DFT results

At the DFT (LDA) level, Zr5CN4 [R-3m, no. 166] shows a unit cell volume (hexagonal axes, Z = 3) of 354.7 Å³.
At the DFT (r2SCAN) level, Zr3Ti4Al2 [P63/mmc, no. 194] shows a volume of the conventional unit cell of 341.6 Å³ and a number of formula units Z of 2.
At the SevenNet-0 (machine-learned potential) level, LaYRu4 [F-43m, no. 216] shows a unit cell volume (24 atoms) of 446.7 Å³.
According to r2SCAN+rVV10, NaNbO3 [R3c, no. 161] has a volume of the unit cell (hexagonal axes) of 354.6 Å³ and a number of formula units Z of 6.
According to DFT (r2SCAN), MgHf2In [Fm-3m, no. 225] has a volume of the conventional unit cell (16 atoms) of 336.0 Å³ and a volume per atom of 21.00 Å³.
At the DFT (r2SCAN) level, MgWSe4 [P2/c, no. 13] shows a unit cell volume (Z = 2) of 284.7 Å³.
At the DFT (r2SCAN) level, EuMg5 [P6/mmm, no. 191] shows a conventional cell volume of 160.4 Å³ and a number of formula units Z of 1.
At the r2SCAN+rVV10 level, Bi2Cd [I4/mmm, no. 139] shows a unit cell volume (6 atoms) of 169.1 Å³ and a volume per atom of 28.18 Å³.
According to DFT (r2SCAN), Sr2AlVO6 [Fm-3m, no. 225] has a unit cell volume (40 atoms) of 437.4 Å³ and a volume per atom of 10.93 Å³.
At the r2SCAN+D3(BJ) level, Al2Te3 [P3m1, no. 156] shows a conventional cell volume of 148.3 Å³, a number of formula units Z of 1 and a volume per atom of 29.66 Å³.
At the PET-OMat-S (machine-learned potential) level, tetragonal BaO2 [I4/mmm, no. 139] shows a unit cell volume (Z = 2) of 103.6 Å³.
According to DFT-PBEsol, In3Ge [Fm-3m, no. 225] has a unit-cell volume of 380.9 Å³ and a number of atoms in the cell of 16.
According to DFT-PBE, K2Li3GaO4 [P21/c, no. 14] has a unit-cell volume (40 atoms) of 512.5 Å³.
According to r2SCAN+rVV10, Au3Tl3As2 [R-3m, no. 166] has a unit cell volume (hexagonal axes, 24 atoms) of 603.1 Å³.
At the PBE+D3 level, matlockite-type BaClF [P4/nmm, no. 129] shows a unit cell volume of 139.5 Å³ and a number of formula units Z of 2.
According to PBE+U, Mn3CuP4O16 [Pm, no. 6] has a unit cell volume of 303.4 Å³ and a number of formula units Z of 1.
According to PET-OMat-S (machine-learned potential), Sc2Ni2N3Cl3 [P-6m2, no. 187] has a unit cell volume of 153.2 Å³ and a number of atoms in the cell of 10.
At the DFT (r2SCAN) level, Sc3Pd12Ga [P4/mmm, no. 123] shows a cell volume (16 atoms) of 247.0 Å³.
According to DFT (r2SCAN), HfTiB4 [Pmmm, no. 47] has a unit cell volume of 55.47 Å³ and a number of formula units Z of 1.
At the DFT (r2SCAN) level, MoNi6Al [P4/mmm, no. 123] shows a unit cell volume of 90.13 Å³ and a number of formula units Z of 1.
At the DFT (r2SCAN) level, TiTaC2 [R-3m, no. 166] shows a volume of the unit cell (hexagonal axes, Z = 3) of 127.7 Å³ and a volume per atom of 10.65 Å³.
At the r2SCAN+D4 level, Mg2FeRu(P2O7)2 [P-1] shows a unit cell volume of 487.5 Å³ and a number of formula units Z of 2.
At the DFT (r2SCAN) level, Ca7ScTa32O88 [P312, no. 149] shows a cell volume V (Z = 1) of 1642 Å³.
At the DFT-PBE level, Ba2ZrSnO6 [Fm-3m] shows a volume of the conventional unit cell of 591.9 Å³, a number of atoms in the cell of 40 and a volume per atom of 14.80 Å³.
At the DFT-PBEsol level, PbAl2O4 [Ama2, no. 40] shows a volume of the unit cell (28 atoms) of 397.2 Å³.
At the PET-MAD-S 1.6 (machine-learned potential) level, NaPoSe2 [I41/amd] shows a volume of the conventional unit cell (16 atoms) of 432.8 Å³ and a volume per atom of 27.05 Å³.
At the PET-MAD-S 1.6 (machine-learned potential) level, SrMgCd5 [I-4m2] shows a conventional cell volume (14 atoms) of 330.1 Å³.
At the DFT (LDA) level, PtNiAl2 [Fm-3m, no. 225] shows a conventional cell volume of 204.3 Å³ and a number of atoms in the cell of 16.
At the DFT (LDA) level, MgSbS2Br [C2/m, no. 12] shows a volume of the conventional unit cell of 437.3 Å³ and a number of atoms in the cell of 20.
According to r2SCAN+D3(BJ), SiI3 [C2/m, no. 12] has a unit cell volume of 673.0 Å³ and a number of formula units Z of 4.
At the DFT (r2SCAN) level, Be2Cd3SSe4 [Imm2, no. 44] shows a volume of the unit cell of 458.8 Å³ and a number of formula units Z of 2.
According to DFT-PBEsol, LiZnPSe4 [I-4, no. 82] has a unit cell volume (Z = 2) of 338.9 Å³ and a volume per atom of 24.21 Å³.